First-principles data

BiSnMg2 (P4/mmm) was studied in r2SCAN+rVV10, where its reflectivity (450 nm) equals 69 %, its reflectivity (550 nm) equals 53 %, its reflectivity (633 nm) equals 74 % and its reflectivity (650 nm) equals 75 %.
SnGeSe2 (P21/m) was studied in r2SCAN+rVV10, where its V_zz(Sn) equals -2.10 ×10²¹ V/m², its V_zz(Ge) equals -0.96 ×10²¹ V/m², its absolute value of the nuclear quadrupole coupling constant of germanium equals 4.54 MHz and its frequency of the uppermost Ge NQR line equals 0.753 MHz.
PtIr2Mg3Gd2La (Amm2) was studied in r2SCAN, where its calculated fundamental gap including spin–orbit effects equals 0.00 eV.
MgMn5TiP6O24 (P1) was studied in r2SCAN+U, where its saturation magnetic polarisation J_s equals 0.13 T.
Within r2SCAN, the VTiBa2S6(10-10) surface (P-3m1) is found to have a r2SCAN molecular adsorption energy of H2O of -0.66 eV.
Within N12, the HgTl2GeTe4(100) surface (I-42m) (8.3 Å thick) is found to have a surface ionization potential (IP) of 4.91 eV.
Within r2SCAN shifted to the HSE06 gap with spin–orbit coupling, Bi3OBr7 (P3m1) is found to have a long-wavelength limit of the optical refractive index n_∞ of 2.41, an ε_∞ of 5.82, a 589 nm refractive index of 2.70, a Δn(λ → ∞) of 0.108, a Δn at 589 nm of 0.174 and a direct absorption onset at α = 1 μm⁻¹ of 2.47 eV.
NdCo4B (P6/mmm) was studied in r2SCAN, where its bulk modulus B_0 equals 156 GPa.